Computed values

We ran r2SCAN with HSE06 band edges on an Al_Zr center in Pb2ZrTiO6 in R3m (at the allowed chemical potentials that minimize its formation energy) (remark: further charges may be stable) and found that its formation energy with Fermi level at valence band top (charge +1) is 1.20 eV and its formation energy with Fermi level at valence band top (charge -1) is 1.87 eV.